When MgRhCuIn (space group F-43m) is calculated with DFT-r2SCAN, the σ_abs/V for a small spherical nanoparticle in water at λ = 400–700 nm is 26 μm²/μm³ and the σ_abs/V for a small spherical nanoparticle in water at λ = 700–1350 nm is 5.6 μm²/μm³. When Hf4RhZn (space group P4/mmm) is calculated with DFT-r2SCAN, the σ_abs/V for a small spherical nanoparticle in water at λ = 400–700 nm is 12 μm²/μm³ and the σ_abs/V for a small spherical nanoparticle in water at λ = 700–1350 nm is 6.2 μm²/μm³. We ran DFT-r2SCAN on V5Zn (space group Cmmm) and found that its σ_abs/V for a small spherical nanoparticle in water at λ = 400–700 nm is 12 μm²/μm³ and its σ_abs/V for a small spherical nanoparticle in water at λ = 700–1350 nm is 5.4 μm²/μm³. We ran DFT-r2SCAN on L12 ScRh3 and found that its σ_abs/V for a small spherical nanoparticle in water at λ = 400–700 nm is 15 μm²/μm³ and its σ_abs/V for a small spherical nanoparticle in water at λ = 700–1350 nm is 1.9 μm²/μm³. When MgAu5 (space group C2/m) is calculated with DFT-r2SCAN, the σ_abs/V for a small spherical nanoparticle in water at λ = 400–700 nm is 29 μm²/μm³ and the σ_abs/V for a small spherical nanoparticle in water at λ = 700–1350 nm is 1.9 μm²/μm³. We ran DFT-r2SCAN on La3Cu2Al7 (space group R-3m) and found that its σ_abs/V for a small spherical nanoparticle in water at λ = 400–700 nm is 12 μm²/μm³ and its σ_abs/V for a small spherical nanoparticle in water at λ = 700–1350 nm is 3.5 μm²/μm³. We ran DFT-r2SCAN on Mg3Pt3In2 (space group P6_3/mcm) and found that its σ_abs/V for a small spherical nanoparticle in water at λ = 400–700 nm is 24 μm²/μm³ and its σ_abs/V for a small spherical nanoparticle in water at λ = 700–1350 nm is 2.7 μm²/μm³. When Ca4Ag2O (space group I4/mmm) is calculated with DFT-r2SCAN, the σ_abs/V for a small spherical nanoparticle in water at λ = 400–700 nm is 48 μm²/μm³ and the σ_abs/V for a small spherical nanoparticle in water at λ = 700–1350 nm is 7.1 μm²/μm³.